Simulation summary

At the r2SCAN+U level, VCaP4O12 (space group No. 15) shows a ΔE_hull of 10 meV/atom and a mass per unit volume of 2.85 g/cm3.

According to r2SCAN+rVV10, amorphous Si80Al12Ca8 oxide (remark: a learned potential made the glass; this method failed its lab check; its conductivities tend to be low) has an Allen–Feldman thermal conductivity κAF at 300 K of 0.937 W m⁻¹ K⁻¹ and a thermal diffusivity D at T = 300 K of 0.540 mm²/s.

According to r²SCAN, AlPd6Ba2P (space group No. 166) has a solar absorptance of an opaque sample of 48 %, a VLT (10 nm film) of 28 %, a width of the photon-energy range with hyperbolic dispersion of 0.00 eV and a mean ε2 over 800–2500 nm (interband only, no Drude term) of 30.

At the r²SCAN level, BaBe2Si2O7 (space group Pmn21) (at 300 K) shows a cubic anharmonic force as a percentage of the harmonic force at classical thermal displacements of 13, a percentage of the inverse lifetime of heat-carrying phonons due to four-phonon collisions of 5 and a percentage contribution of tunneling to thermal conductivity of 6.

According to GGA-PBEsol, Au2MnSiSe4 (space group I-42m) has a formation enthalpy of -0.12 eV per atom.

At the r²SCAN level, In10NiLa2 (space group No. 139) shows an interband ε2 at 3 eV of 16 and an interband ε2 at 5 eV of 4.9.

At the GGA-PBEsol level, ZrFeCo4 (space group F-43m) shows a cell parameter a of 6.640 Å, a mass per unit volume of 8.684 g/cm3, a mean nearest-neighbor separation of 2.474 Å, a shortest Co–neighbor distance in the first coordination shell of 2.335 Å and a longest Co–neighbour distance in the first coordination sphere of 2.361 Å.

At the optB88-vdW level, SnSeS4 (space group P2/m) shows a bulk modulus K of 37 GPa.

According to r2SCAN+rVV10 with HSE06 band edges, tetragonal Ba2OTe (001)/hexagonal BN (0001) has an Ev(Ba2OTe) - Ev(BN) of 2.61 eV and an Ec(Ba2OTe) - Ec(BN) of -0.488 eV.

According to r2SCAN+rVV10, BiScCa (space group No. 129) has an electronic density of states at the Fermi level N(EF) of 0.69 per eV per atom.

At the r²SCAN level, the neutral oxygen vacancy in CdLi4O3 (space group No. 166) (in the oxygen-rich limit) shows a formation energy E_f of 4.61 eV.

According to r2SCAN+rVV10, ThLaRb2S4 (space group No. 10) has an intraband plasma frequency of 2.19 eV, a square root of the mean-square Fermi velocity of 3.19 ×10⁵ m/s, a ρλ of 33.8 ×10⁻¹⁶ Ω m², a lowest plasma frequency ωp of 1.86 eV, a Drude plasma energy (maximum over directions) of 2.41 eV and a ρλ product along the best axis of 29.1 ×10⁻¹⁶ Ω m².

At the r²SCAN level, La2PoO2 (space group No. 139) shows a principal component of the electric field gradient at the lanthanum site of 10.3 ×10²¹ V/m², an EFG asymmetry (La) of 0.00, a magnitude of the La quadrupole coupling constant of 51.1 MHz, a highest pure quadrupole resonance frequency of lanthanum of 10.9 MHz, a principal component of the electric field gradient at the polonium site of 0.92 ×10²¹ V/m² and an EFG asymmetry (Po) of 0.00.

According to r²SCAN, VO2F (space group Cc) has a stiffness coefficient c11 of 57.8 GPa, a stiffness coefficient c12 of -13.5 GPa, a stiffness coefficient c13 of 22.6 GPa, a stiffness coefficient c22 of 73.0 GPa, a stiffness coefficient c23 of 16.3 GPa and a stiffness coefficient c33 of 132 GPa.

At the r²SCAN level, Ag2Ni3Ba (space group No. 191) shows a Bader volume averaged over Ba sites of 23.4 Å^3, a Bader volume averaged over Ni sites of 15.8 Å^3 and a Bader volume averaged over Ag sites of 18.1 Å^3.

At the r2SCAN+rVV10 level, Ba2Ca2Bi2Se (space group I4/mmm) shows a formation enthalpy of -1.46 eV per atom.

At the r²SCAN level, Ga4AuPd3Sr2 (space group No. 115) shows a Sr 4d partial density of states at the Fermi level per eV per Sr atom of 0.48, a Pd 4d partial density of states at the Fermi level per eV per Pd atom of 0.22, an Au 5d partial density of states at the Fermi level per eV per Au atom of 0.12, a Ga 4s partial density of states at the Fermi level per eV per Ga atom of 0.067 and a Ga 4p partial density of states at the Fermi level per eV per Ga atom of 0.59.

According to HSE, SnGaMg2 (space group No. 139) has a wavenumber of the lowest-lying optical phonon at the Brillouin zone centre (negative if imaginary) of 89.61 cm^-1.

At the r²SCAN level, SnAg5Y6 (space group No. 71) shows a shear modulus of 28.2 GPa, an elastic modulus of 74.7 GPa, a Poisson's ratio (μ) of 0.32, a mass per unit volume of 6.76 g/cm3, a bulk modulus of 70.8 GPa and an A^U of 0.45.

At the r²SCAN level, the (110) facet of In2Ba (space group No. 74) (outermost layer In, subsurface Ba) shows a change in distance of the outermost In atoms from the slab midplane on relaxation of -0.36 Å.

At the r²SCAN level, Sc5Ge3 (space group No. 193) shows a cell volume per atom of 20.1 Å³/atom.

At the vdW-DF level, AuO (space group No. 131) (remark: without LO-TO splitting) shows a top zone-centre optical mode of 395 cm^-1.

At the r²SCAN level, the (311) surface of HfCu4Cd (space group F-43m) shows a surface energy σ of 1.86 J m-2.

At the r2SCAN+rVV10 level, KBCl4 (space group No. 11) shows a stiffness coefficient c11 of 27.4 GPa, a stiffness coefficient c12 of 5.3 GPa, a stiffness coefficient c13 of 13.6 GPa, a stiffness coefficient c22 of 18.9 GPa, a stiffness coefficient c23 of 4.3 GPa and a stiffness coefficient c33 of 25.7 GPa.

According to HSE, CuY3SiSe7 (space group No. 173) has a theoretical energy gap of 2.43 eV.

According to HSE, a slab model of the (110) surface of CuAgLa (roughly 8 angstroms thick, using the ordered phase's crystallographic axes, outermost lanthanum atoms replaced by scandium) has a work function φ of 2.98 eV.

According to r²SCAN, Ni8Fe3Mn (space group No. 69) (shear strain of +3% between the [001] and [010] directions) has a theoretical energy gap of 0.00 eV.

At the r²SCAN level, cubic SnNb3 ([111] axis strained uniaxially by +2%) shows a N(E) within ~0.2 eV of EF of 1.307 states/eV per atom, an energy relative to the unstrained structure of 1.641 meV/atom and a uniaxial stress (tension positive) of 1.215 GPa.

According to r2SCAN + SOC, holes in AuAlTe2 (space group Pccm) has a Seebeck coefficient at 900 K and a carrier concentration of 1e+18 cm⁻³ of 600 μV K⁻¹, a Seebeck coefficient at 900 K and a carrier concentration of 1e+19 cm⁻³ of 410 μV K⁻¹, a Seebeck coefficient at 900 K and a carrier concentration of 1e+20 cm⁻³ of 230 μV K⁻¹ and a Seebeck coefficient at 900 K and a carrier concentration of 1e+21 cm⁻³ of 96 μV K⁻¹.

According to r2SCAN+rVV10 with HSE06 band edges, the cesium vacancy in CsSbPo2 (space group No. 14) has a transition level ε(+/−) measured from the VBM of 0.37 eV and a transition level ε(+/−) measured down from the CBM of 0.38 eV.

According to MACE-MPA-0 (machine-learned potential), Y2TeH4 (space group No. 166) has a G_VRH of 52.44 GPa, a VRH Young's modulus of 127.7 GPa, a stiffness matrix element C11 of 161.1 GPa, a stiffness matrix element C12 of 40.63 GPa, a stiffness matrix element C13 of 27.33 GPa and a stiffness matrix element C33 of 166.6 GPa.

According to HSE, Ge (space group No. 96) has a net magnetization of 0.00 μ_B/atom.